| Compound | Symmetry | Theory | Result |
|---|---|---|---|
| MnNi3Pt12 | P4/mmm, no. 123 | r²SCAN | EFG tensor eigenvalue Vzz for Mn -0.07 ×10²¹ V/m²; manganese electric field gradient (EFG) asymmetry parameter 0.00; modulus of the manganese nuclear quadrupole coupling e²Qq/h 0.548 MHz; highest nuclear quadrupole resonance frequency of manganese 0.165 MHz |
| La2Ir3Al5 | Ibam, no. 72 | r²SCAN | EFG tensor eigenvalue Vzz for La 4.24 ×10²¹ V/m²; modulus of the lanthanum nuclear quadrupole coupling e²Qq/h 21.1 MHz; highest nuclear quadrupole resonance frequency of lanthanum 4.52 MHz |
| Cs2Dy2Se3S | P3m1, no. 156 | r²SCAN+rVV10 | EFG tensor eigenvalue Vzz for S -0.75 ×10²¹ V/m²; sulfur electric field gradient (EFG) asymmetry parameter 0.00; modulus of the sulfur nuclear quadrupole coupling e²Qq/h 1.25 MHz; highest nuclear quadrupole resonance frequency of sulfur 0.626 MHz |
| Na4MgTeO6 | C2, no. 5 | r²SCAN | EFG tensor eigenvalue Vzz for Mg 0.83 ×10²¹ V/m²; magnesium electric field gradient (EFG) asymmetry parameter 0.18; modulus of the magnesium nuclear quadrupole coupling e²Qq/h 4.01 MHz; highest nuclear quadrupole resonance frequency of magnesium 1.19 MHz; EFG tensor eigenvalue Vzz for Te -2.24 ×10²¹ V/m²; tellurium electric field gradient (EFG) asymmetry parameter 0.13 |
| Ac2RuO6H | P2_1/c, no. 14 | r²SCAN | EFG tensor eigenvalue Vzz for H 0.37 ×10²¹ V/m²; hydrogen electric field gradient (EFG) asymmetry parameter 0.47; modulus of the hydrogen nuclear quadrupole coupling e²Qq/h 0.025 MHz; highest nuclear quadrupole resonance frequency of hydrogen 0.022 MHz |
| C8H10K2N2Zn | C2/c, no. 15 | r²SCAN+rVV10 | EFG tensor eigenvalue Vzz for Zn 0.96 ×10²¹ V/m²; zinc electric field gradient (EFG) asymmetry parameter 0.95; modulus of the zinc nuclear quadrupole coupling e²Qq/h 2.85 MHz; highest nuclear quadrupole resonance frequency of zinc 0.759 MHz; EFG tensor eigenvalue Vzz for N -7.53 ×10²¹ V/m²; nitrogen electric field gradient (EFG) asymmetry parameter 0.07 |
| MnSn3 | Cmce, no. 64 | r²SCAN | EFG tensor eigenvalue Vzz for Mn 0.48 ×10²¹ V/m²; manganese electric field gradient (EFG) asymmetry parameter 0.69; modulus of the manganese nuclear quadrupole coupling e²Qq/h 3.86 MHz; highest nuclear quadrupole resonance frequency of manganese 1.07 MHz |
| Pd2AgSe | Cmcm | r²SCAN | EFG tensor eigenvalue Vzz for Ag -2.77 ×10²¹ V/m²; silver electric field gradient (EFG) asymmetry parameter 0.90; EFG tensor eigenvalue Vzz for Se 0.91 ×10²¹ V/m²; selenium electric field gradient (EFG) asymmetry parameter 0.71 |
| Ti2PdN | Cmcm | r²SCAN | EFG tensor eigenvalue Vzz for N 0.55 ×10²¹ V/m²; nitrogen electric field gradient (EFG) asymmetry parameter 0.08; modulus of the nitrogen nuclear quadrupole coupling e²Qq/h 0.274 MHz; highest nuclear quadrupole resonance frequency of nitrogen 0.211 MHz |
| CsFeUSe3 | Cmcm, no. 63 | r²SCAN+rVV10 | EFG tensor eigenvalue Vzz for Cs -5.62 ×10²¹ V/m²; cesium electric field gradient (EFG) asymmetry parameter 0.97; modulus of the cesium nuclear quadrupole coupling e²Qq/h 0.466 MHz; highest nuclear quadrupole resonance frequency of cesium 0.090 MHz; EFG tensor eigenvalue Vzz for Fe -1.74 ×10²¹ V/m²; iron electric field gradient (EFG) asymmetry parameter 0.73 |
| ZnTeI | C2/m, no. 12 | r²SCAN+rVV10 | EFG tensor eigenvalue Vzz for I -39.6 ×10²¹ V/m²; iodine electric field gradient (EFG) asymmetry parameter 0.10; modulus of the iodine nuclear quadrupole coupling e²Qq/h 659 MHz; highest nuclear quadrupole resonance frequency of iodine 197 MHz |
| K3NS2O6·H2O | P-1, no. 2 | r²SCAN | EFG tensor eigenvalue Vzz for N 8.76 ×10²¹ V/m²; nitrogen electric field gradient (EFG) asymmetry parameter 0.81; modulus of the nitrogen nuclear quadrupole coupling e²Qq/h 4.33 MHz; highest nuclear quadrupole resonance frequency of nitrogen 4.13 MHz |
| Fr2NaMoBr6 | Fm-3m, no. 225 | r²SCAN+U+rVV10 | EFG tensor eigenvalue Vzz for Fr 0.011 ×10²¹ V/m²; francium electric field gradient (EFG) asymmetry parameter 0.00; EFG tensor eigenvalue Vzz for Na 0.00 ×10²¹ V/m²; EFG tensor eigenvalue Vzz for Mo 0.00 ×10²¹ V/m²; EFG tensor eigenvalue Vzz for Br 24.9 ×10²¹ V/m²; bromine electric field gradient (EFG) asymmetry parameter 0.00 |
| NiSn | P6/mmm | r²SCAN | EFG tensor eigenvalue Vzz for Ni -3.41 ×10²¹ V/m²; nickel electric field gradient (EFG) asymmetry parameter 0.42; modulus of the nickel nuclear quadrupole coupling e²Qq/h 13.3 MHz; highest nuclear quadrupole resonance frequency of nickel 6.86 MHz |
| Li3Sr2PaSe6 | C2/m, no. 12 | r²SCAN+rVV10 | EFG tensor eigenvalue Vzz for Sr 1.76 ×10²¹ V/m²; strontium electric field gradient (EFG) asymmetry parameter 0.63; modulus of the strontium nuclear quadrupole coupling e²Qq/h 13.0 MHz; highest nuclear quadrupole resonance frequency of strontium 2.09 MHz; EFG tensor eigenvalue Vzz for Pa -0.86 ×10²¹ V/m²; protactinium electric field gradient (EFG) asymmetry parameter 0.04 |
| Rh2Pt9Au | P4/mmm | r²SCAN | EFG tensor eigenvalue Vzz for Rh -0.45 ×10²¹ V/m²; rhodium electric field gradient (EFG) asymmetry parameter 0.00 |